First-principles data

[DFT-r2SCAN] CHfTi2 in R-3m: conventional cell volume (hexagonal axes) = 184.4 Å³, number of formula units Z = 3
[DFT-PBEsol] IrTa7 in Im-3m: unit-cell volume (Z = 2) = 272.0 Å³
[rev-vdW-DF2] ClN2P in P3m1: cell volume V = 135.9 Å³, number of atoms in the cell = 12, volume per atom = 11.33 Å³
[DFT (LDA)] Ag4F2Se in I4/mmm: volume of the conventional unit cell (14 atoms) = 270.8 Å³
[PBE+U] shandite-type Co3S2Sn2: volume of the conventional unit cell (hexagonal axes) = 354.9 Å³, number of formula units Z = 3
[DFT-HSE06] NNbO2Sr in P4mm: cell volume V = 70.03 Å³, number of atoms in the cell = 5
[DFT-PBE] TiCo in R-3m: cell volume (hexagonal axes) = 81.45 Å³, number of atoms in the cell = 6, volume per atom = 13.57 Å³
[r²SCAN+rVV10] AcBiBr in Cmcm: volume of the conventional unit cell = 430.3 Å³, number of atoms in the cell = 12
[DFT-PBEsol] InPd2Y2 in P4/mbm: cell volume = 213.1 Å³, number of formula units Z = 2
[DFT-r2SCAN] Zn4Sn3WP16O48 in P1: unit-cell volume = 983.5 Å³, number of atoms in the cell = 72
[DFT-r2SCAN] Cd2Mg2S3Se in Amm2: conventional cell volume = 397.2 Å³, number of atoms in the cell = 16, volume per atom = 24.83 Å³
[DFT-r2SCAN] AlRu2Zn in Fm-3m: unit cell volume (16 atoms) = 214.1 Å³